Computed values

[r2SCAN] RbCu2VS4 [Ama2]: total spin moment per formula unit = 0.00 μB
[PBEsol] Co3Rh3Pt2 [Pmm2] (remark: another spin order may be lower): total magnetization per formula unit = 8.22 Bohr magnetons
[r²SCAN+rVV10] CdP2H4 [I-42d]: net moment per formula unit = 0.00 μB
[HSE06] V4CuCa7O12 [P3m1]: magnetic moment per formula unit = 0.00 μB
[PBEsol] CuMn3 [Pmmn] (remark: doubtful; another spin order may be lower): net moment = 0.90 μB/formula unit
[r2SCAN] Ta3GeC [Cmcm]: total spin moment per formula unit = 0.00 μB
[PBEsol] IrMn2 [Fd-3m] (remark: another spin order may be lower): magnetic moment = 1.70 μB/formula unit
[PBEsol+SOC] ZnCo2Mn [Fm-3m] (remark: other calculations of this phase find no net moment): magnetic moment per formula unit = 3.37 μB
[r2SCAN] Hf2Au3LiO6 [C2/m]: net magnetic moment = 0.00 μB per formula unit
[r2SCAN] Hf3KP4 [R-3m]: net moment = 0.00 μB/formula unit
[r2SCAN] Ta2N [P-31m]: magnetic moment per formula unit = 0.00 μB
[PBEsol] Cu4Co3Hf3 [P3m1] (remark: another spin order may be lower): total magnetic moment = 5.06 μB/formula unit